compound, space group, functional, remark, B/G, vl [km s⁻¹], S-wave velocity VS [km s⁻¹], average elastic wave velocity vm [km s⁻¹], Debye temperature TD [K], theoretical minimum κL [W m-1 K-1]
La5Mg4Cu, P4/mmm, r²SCAN, "metallic, and in good metals electrons carry most of the heat", 2.04, 3.61, 1.97, 2.19, 210, 0.44
Co2Pt9Cu, P4/mmm, r²SCAN, "metallic, and in good metals electrons carry most of the heat", 2.69, 4.43, 2.21, 2.48, 303, 0.83
Y2RuPd3Si4, P-4m2, r²SCAN, "metallic, and in good metals electrons carry most of the heat", 1.94, 6.02, 3.33, 3.71, 432, 1.1
CrSiF6, P-1, r²SCAN+U, -, 1.22, 4.29, 2.68, 2.95, 387, 1.0
Y3Ni2Pd, P4/mmm, r²SCAN, "metallic, and in good metals electrons carry most of the heat", 2.49, 4.55, 2.33, 2.61, 286, 0.70
C10H15N3OS, P-1, r²SCAN+rVV10, -, 1.81, 3.98, 2.25, 2.50, 356, 1.1
TiMnFe, Imma, r²SCAN, "metallic, and in good metals electrons carry most of the heat", 1.47, 6.05, 3.61, 4.00, 500, 1.3
Mn5Fe5Ga2, C2/m, r²SCAN, "metallic, and in good metals electrons carry most of the heat", 2.12, 5.10, 2.75, 3.07, 388, 1.1
SrHfSi2O7, C2, r²SCAN, -, 2.13, 6.78, 3.65, 4.07, 518, 1.4
Ba8P5Se, I-4, r²SCAN+rVV10, "metallic, and in good metals electrons carry most of the heat", 1.99, 3.59, 1.97, 2.19, 203, 0.41
Na2AuSn3, P63/mmc, r²SCAN, "metallic, and in good metals electrons carry most of the heat", 2.07, 3.25, 1.76, 1.96, 198, 0.43
YZrGe, I4/mmm, r²SCAN, "metallic, and in good metals electrons carry most of the heat", 1.84, 4.75, 2.67, 2.97, 311, 0.69
CaNi4Ga6, P-6m2, r²SCAN, "metallic, and in good metals electrons carry most of the heat", 2.34, 5.09, 2.66, 2.97, 362, 0.97
lithium orthophosphate, Pnma, r²SCAN, -, 1.74, 7.41, 4.23, 4.70, 654, 1.9
Mg2Ni6C, Fm-3m, r²SCAN, "metallic, and in good metals electrons carry most of the heat", 2.15, 6.35, 3.40, 3.80, 509, 1.5
Co6NiPt, C2/m, r²SCAN, "metallic, and in good metals electrons carry most of the heat", 2.37, 5.49, 2.85, 3.19, 422, 1.2